Computed values

When rhombohedral Au2NiF12 [R-3] is calculated with r2SCAN+rVV10, the energy barrier for interlayer sliding is 1.56 meV/Å^2 and the sliding energy barrier (higher value if there are two interlayer gaps) is 1.56 meV/Å^2.

We ran r2SCAN shifted to the HSE06 gap with spin–orbit coupling on Rb2KIrF6 [Fm-3m] and found that its E_onset (direct absorption, α = 10/μm) is 9.23 eV, its absorption coefficient at 589 nm from direct transitions is 0.00 per μm and its ideal solar cell efficiency η (thickness L = 0.5 μm, direct absorption) is 0.0 %.

When a (041)-oriented surface of orthorhombic IrSc3 [Cmcm] is calculated with r2SCAN+rVV10, the surface formation energy is 1.40 J m⁻².

We ran r²SCAN on tetragonal Co2Hf2La [I4/mmm] (remark: metallic, and in good metals electrons carry most of the heat) and found that its K/μ is 3.62, its longitudinal wave speed cL is 3.83 km s⁻¹, its transverse speed of sound is 1.72 km s⁻¹, its Debye sound velocity vD is 1.94 km s⁻¹, its Debye temperature is 213 K and its minimum lattice thermal conductivity is 0.55 W m⁻¹ K⁻¹.

We ran r2SCAN+rVV10 on SrZrTe4 [Cmcm] and found that its unsigned quadrupole coupling constant (QCC) of Zr is 17.2 MHz and its highest pure quadrupole resonance frequency of zirconium is 5.15 MHz.

When monoclinic NbInOCl4 [C2] is calculated with r2SCAN+rVV10, the enthalpy of formation is -1.73 eV per atom.

When Sc2Ir5Sn [Pbam] is calculated with r²SCAN, the plasma energy ħω_p is 2.94 eV, the Fermi-surface rms average of vF is 3.59 ×10⁵ m/s, the product of resistivity and mean free path is 22.2 ×10⁻¹⁶ Ω m², the smallest intraband plasma frequency is 2.42 eV, the maximum plasma frequency is 3.43 eV and the electrical resistivity times electron mean free path (ρ·λ) for transport along the best axis is 17.1 ×10⁻¹⁶ Ω m².

When a (001)-oriented surface of monoclinic In2Au [P21/m] (outermost layer In, subsurface Au) is calculated with r²SCAN, the E_vac − EF is 4.25 eV.

We ran r2SCAN with HSE06 band edges on O on N's site in ZnGa2GeN4 [I-42m] and found that its (+/0) level relative to the valence band maximum is 2.96 eV and its (+/0) level's depth below the conduction band minimum is 0.03 eV.

We ran GGA-PBEsol on monoclinic NbTi2Te4 [C2/m] and found that its magnetization M is 0.09 μ_B/atom.

When tetragonal InZnTi2 [P4/mmm] is calculated with GGA-PBEsol, the magnetization M is 0.00 μ_B/atom.

When trigonal NiTaAs2 [P-3m1] is calculated with r²SCAN, the As 4p PDOS per atom integrated over occupied states is 3.6 and the mean energy of the filled arsenic 4p states measured from the Fermi level is -4.32 eV.

When rhombohedral NbBaSb2 [R-3m] is calculated with PET-OMAD-S (machine-learned potential), the G_VRH is 22.62 GPa, the VRH Young's modulus is 60.22 GPa, the C11 is 84.82 GPa, the C12 is 29.01 GPa, the C13 is 61.04 GPa and the C33 is 90.35 GPa.

We ran r²SCAN on cubic AlRhZrMg [F-43m] and found that its linear pressure coefficient of Eg is 13.8 meV/GPa, its calculated volume deformation potential of the band gap aV is -1.83 eV, its calculated hydrostatic deformation potential of the lowest direct gap (dE/d ln V) is -1.21 eV and its bulk modulus (K) is 133 GPa.

When P2Te [C2/m] is calculated with r2SCAN+rVV10, the C46 is 0.7 GPa.

We ran r2SCAN+rVV10 on triclinic C6H12N2O5S [P-1] and found that its density of states effective mass for electrons is 3.8 m_0, its effective conduction band density of states (300 K) is 1.9e+20 per cm³, its energy distance from the lowest conduction band to the next is 0.16 eV, its effective hole mass is 40 m_0, its hole DOS mass mdh is 17 m_0 and its effective density of states at the valence band edge at 300 K is 1.8e+21 per cm³.

We ran r²SCAN on monoclinic TiSi2O6 [C2/c] and found that its shear modulus of elasticity is 71.5 GPa, its modulus of elasticity in tension is 178 GPa, its Poisson's ratio is 0.24, its mass density is 3.17 g/cc, its bulk modulus (K) is 114 GPa and its universal anisotropy index A^U is 0.17.

We ran r²SCAN on cubic ZnPd12La4 [Im-3m] and found that its unscreened plasma energy of the conduction electrons is 3.14 eV, its lowest plasmon energy ħω_pl is 9.91 eV, its percentage of solar radiation absorbed by an opaque slab is 51 %, its luminous transmittance of a 10 nm thick film is 23 % and its average interband dielectric loss factor ε″ over the 800–2500 nm band is 15.

When α-lithium amidotrihydroborate is calculated with r2SCAN+rVV10 shifted to the HSE06 gap, the E_onset (direct absorption, α = 1/μm) is 6.56 eV, the calculated absorption threshold measured from the band-gap energy is 0.90 eV, the E_onset (direct absorption, α = 10/μm) is 7.22 eV, the absorption coefficient at 589 nm from direct transitions is 0.00 per μm and the ideal solar cell efficiency η (thickness L = 0.5 μm, direct absorption) is 0.0 %.

When orthorhombic AlMnNaO4 [Pmmn] is calculated with r²SCAN, the compression modulus is 100 GPa.

When tetragonal Ru2NbHf [P4/mmm] is calculated with r²SCAN, the ε1 at 633 nm is 15 and the Im(ε) at 633 nm is 23.

When rhombohedral Cd5S4Te [R3m] is calculated with HSE, the calculated smallest direct gap is 0.650 eV and the harmonic mean of the directional hole effective masses is 0.328 m_0. Measurements on CdS0.8Te0.2 (alloy, wurtzite, P63mc) find an optical gap of 2.0 eV (film, direct allowed transition, optical transmission).

We ran r²SCAN on orthorhombic Al3Be2Cu5Y2 [Pmmn] and found that its magnetization M is 0.00 μ_B/atom.

When Ni3Se2 (01-12) [R32] on top of SrBiO3 (010) [P21/c] is calculated with r2SCAN+rVV10, the d_min (film–substrate) is 1.82 Å and the interface dipole Δ is 0.19 eV.

When orthorhombic AuVNb6 [Cmmm] is calculated with r²SCAN, the magnitude of the spin contribution to the vanadium magnetic moment in the presence of SOC is 0.49 μB and the total spin moment (SOC included) is 0.58 μB per formula unit.

We ran r²SCAN on orthorhombic Bi2Pd8Mn [Immm] and found that its calculated bandgap energy is 0.00 eV.

We ran r2SCAN+rVV10 shifted to the HSE06 gap on orthorhombic PuCdCsSe3 [Cmcm] and found that its calculated absorption threshold measured from the band-gap energy is 0.56 eV, its E_onset (direct absorption, α = 10/μm) is 2.98 eV, its absorption coefficient at 589 nm from direct transitions is 0.00 per μm and its ideal solar cell efficiency η (thickness L = 0.5 μm, direct absorption) is 8.1 %.

When the MgMoN2 (10-12) [P63/mmc]/Ga2AsP (100) [P-4m2] [zincblende (110)] interface is calculated with r2SCAN+rVV10 with HSE06 band edges, the valence band lineup (film measured from the substrate) is 1.19 eV and the conduction band lineup (film measured from the substrate) is 0.712 eV.

We ran DD-RSH-CAM on Sn vacancy in SnB2O3F2 [P31m] (remark: further charges may be stable) and found that its (−/2−) level relative to the valence band maximum is 0.99 eV and its (−/2−) level's depth below the conduction band minimum is 6.19 eV.

We ran r2SCAN+rVV10 on monoclinic TaCoSe2 [P21/c] and found that its unsigned quadrupole coupling constant (QCC) of Ta is 2167 MHz and its highest pure quadrupole resonance frequency of tantalum is 446 MHz.

We ran GGA-PBEsol on trigonal Cd6S5Se [P31m] and found that its effective mass of electrons is 0.11 m_0.

When the 99Ru Mössbauer spectrum of monoclinic RuBaCl6 [C2/c] is calculated with r2SCAN+rVV10, the δIS (Ru, rel. to Ru metal) is -0.38 mm/s, the signed quadrupole coupling constant (QCC) of Ru is 1.31 mm/s, the Ru-site Vzz is 16.8 ×10²¹ V/m² and the (Vxx − Vyy)/Vzz at the Ru site is 0.09.